Calculated properties

DFT-PBEsol gives In<sub>3</sub>PAsN (space group Imm2) a volume of the unit cell (Z = 2) of 269.2 Å³.

DFT-r2SCAN gives MoWN<sub>2</sub> (space group P-6m2) a unit cell volume (12 atoms) of 122.3 Å³.

DFT-r2SCAN gives strontium perchlorate (space group C2/m) a unit cell volume (22 atoms) of 282.0 Å³.

DFT-PBEsol predicts that strontium zirconate (space group Imma) has a conventional cell volume of 305.5 Å³ and a number of formula units Z of 4.

DFT-r2SCAN predicts that Ni<sub>3</sub>Zn<sub>2</sub>Ga (space group P-3m1) has a volume of the conventional unit cell of 70.08 Å³ and a number of formula units Z of 1.

r²SCAN+rVV10 gives copper antimony diselenide (space group Cm) a cell volume of 210.6 Å³ and a number of formula units Z of 2.

B3PW91 predicts that MgHgSe<sub>2</sub> (space group Pmn2<sub>1</sub>) has a cell volume V of 208.2 Å³ and a number of atoms in the cell of 8.

DFT-r2SCAN predicts that TiAg<sub>2</sub> (space group P6/mmm) has a unit-cell volume of 50.80 Å³ and a number of formula units Z of 1.